Computed values

Q: What does GGA-PBEsol give for CsCl-type AlSc?
A: The unit cell volume (Z = 1) is 37.44 Å³ and the volume per atom is 18.72 Å³.

Task: estimate the GGA-PBEsol result for Ag2PbBr4 [C2/m].
Answer: unit cell volume (Z = 2) 423.1 Å³